According to r²SCAN, Sc3IrGa3Sn2 (P-62m) has a bare plasma frequency ωpl of 2.93 eV, an rms band velocity at the Fermi level of 4.92 ×10⁵ m/s, a λ × ρ0 of 29.0 ×10⁻¹⁶ Ω m², a lowest plasma frequency ωp of 2.86 eV, a largest intraband plasma frequency of 3.07 eV and a resistivity × MFP along the best axis of 23.0 ×10⁻¹⁶ Ω m².
At the r²SCAN level, Ni3CdN (Pm-3m, #221) shows a bare plasma frequency ωpl of 3.58 eV, an rms band velocity at the Fermi level of 3.35 ×10⁵ m/s and a λ × ρ0 of 13.6 ×10⁻¹⁶ Ω m².
At the r²SCAN level, Ta2BeP (P2_1/m, #11) shows a bare plasma frequency ωpl of 4.95 eV, an rms band velocity at the Fermi level of 5.41 ×10⁵ m/s, a λ × ρ0 of 12.2 ×10⁻¹⁶ Ω m², a lowest plasma frequency ωp of 3.99 eV, a largest intraband plasma frequency of 5.43 eV and a resistivity × MFP along the best axis of 10.6 ×10⁻¹⁶ Ω m².
According to r²SCAN, TiGeSe (P4/nmm, #129) has a bare plasma frequency ωpl of 2.06 eV, an rms band velocity at the Fermi level of 3.54 ×10⁵ m/s, a λ × ρ0 of 45.5 ×10⁻¹⁶ Ω m², a lowest plasma frequency ωp of 0.83 eV, a largest intraband plasma frequency of 2.46 eV and a resistivity × MFP along the best axis of 33.0 ×10⁻¹⁶ Ω m².
At the r²SCAN level, YSc5Ni4 (P4/mmm, #123) shows a bare plasma frequency ωpl of 4.75 eV, an rms band velocity at the Fermi level of 4.17 ×10⁵ m/s, a λ × ρ0 of 9.71 ×10⁻¹⁶ Ω m², a lowest plasma frequency ωp of 4.30 eV, a largest intraband plasma frequency of 4.95 eV and a resistivity × MFP along the best axis of 9.03 ×10⁻¹⁶ Ω m².
At the r²SCAN+U+rVV10 level, Tl2CrBr4 (I4/mmm, #139) shows a bare plasma frequency ωpl of 1.71 eV, an rms band velocity at the Fermi level of 5.81 ×10⁵ m/s, a λ × ρ0 of 101 ×10⁻¹⁶ Ω m², a lowest plasma frequency ωp of 0.12 eV, a largest intraband plasma frequency of 2.10 eV and a resistivity × MFP along the best axis of 67.3 ×10⁻¹⁶ Ω m².
According to r²SCAN, ScTi (Pbcm) has a bare plasma frequency ωpl of 0.56 eV, an rms band velocity at the Fermi level of 1.26 ×10⁵ m/s, a λ × ρ0 of 223 ×10⁻¹⁶ Ω m², a lowest plasma frequency ωp of 0.51 eV, a largest intraband plasma frequency of 0.63 eV and a resistivity × MFP along the best axis of 196 ×10⁻¹⁶ Ω m².
According to r²SCAN, Pd8Al2Si (C2/m) has a bare plasma frequency ωpl of 4.14 eV, an rms band velocity at the Fermi level of 5.59 ×10⁵ m/s, a λ × ρ0 of 16.8 ×10⁻¹⁶ Ω m², a lowest plasma frequency ωp of 3.74 eV, a largest intraband plasma frequency of 4.52 eV and a resistivity × MFP along the best axis of 14.0 ×10⁻¹⁶ Ω m².
According to r²SCAN, CuZn13 (C2/m, #12) has a bare plasma frequency ωpl of 6.46 eV, an rms band velocity at the Fermi level of 9.56 ×10⁵ m/s, a λ × ρ0 of 12.5 ×10⁻¹⁶ Ω m², a lowest plasma frequency ωp of 5.91 eV, a largest intraband plasma frequency of 6.96 eV and a resistivity × MFP along the best axis of 11.4 ×10⁻¹⁶ Ω m².
At the r²SCAN level, Hf6BSb2 (P-62m, #189) shows a bare plasma frequency ωpl of 2.44 eV, an rms band velocity at the Fermi level of 4.06 ×10⁵ m/s, a λ × ρ0 of 35.2 ×10⁻¹⁶ Ω m², a lowest plasma frequency ωp of 1.18 eV, a largest intraband plasma frequency of 3.89 eV and a resistivity × MFP along the best axis of 14.0 ×10⁻¹⁶ Ω m².
At the r²SCAN level, YCoAl (Pnma, #62) shows a bare plasma frequency ωpl of 2.03 eV, an rms band velocity at the Fermi level of 2.00 ×10⁵ m/s, a λ × ρ0 of 26.5 ×10⁻¹⁶ Ω m², a lowest plasma frequency ωp of 1.91 eV, a largest intraband plasma frequency of 2.15 eV and a resistivity × MFP along the best axis of 23.7 ×10⁻¹⁶ Ω m².
At the r²SCAN level, Ba3PdIn2 (C2/c, #15) shows a bare plasma frequency ωpl of 1.85 eV, an rms band velocity at the Fermi level of 2.83 ×10⁵ m/s, a λ × ρ0 of 45.5 ×10⁻¹⁶ Ω m², a lowest plasma frequency ωp of 1.19 eV, a largest intraband plasma frequency of 2.69 eV and a resistivity × MFP along the best axis of 24.3 ×10⁻¹⁶ Ω m².
At the r²SCAN level, Sc2MgAl (P4/mmm, #123) shows a bare plasma frequency ωpl of 3.50 eV, an rms band velocity at the Fermi level of 4.58 ×10⁵ m/s, a λ × ρ0 of 19.2 ×10⁻¹⁶ Ω m², a lowest plasma frequency ωp of 2.65 eV, a largest intraband plasma frequency of 3.86 eV and a resistivity × MFP along the best axis of 16.1 ×10⁻¹⁶ Ω m².
According to r²SCAN, perovskite SrPdH3 has a bare plasma frequency ωpl of 5.64 eV, an rms band velocity at the Fermi level of 10.3 ×10⁵ m/s and a λ × ρ0 of 15.9 ×10⁻¹⁶ Ω m².
At the r²SCAN level, Ni4GaGe3 (Cm) shows a bare plasma frequency ωpl of 4.96 eV, an rms band velocity at the Fermi level of 5.35 ×10⁵ m/s, a λ × ρ0 of 11.4 ×10⁻¹⁶ Ω m², a lowest plasma frequency ωp of 3.75 eV, a largest intraband plasma frequency of 6.41 eV and a resistivity × MFP along the best axis of 7.85 ×10⁻¹⁶ Ω m².
According to r²SCAN, Y8IrIn2 (C2/m) has a bare plasma frequency ωpl of 1.63 eV, an rms band velocity at the Fermi level of 2.06 ×10⁵ m/s, a λ × ρ0 of 41.3 ×10⁻¹⁶ Ω m², a lowest plasma frequency ωp of 1.51 eV, a largest intraband plasma frequency of 1.75 eV and a resistivity × MFP along the best axis of 37.3 ×10⁻¹⁶ Ω m².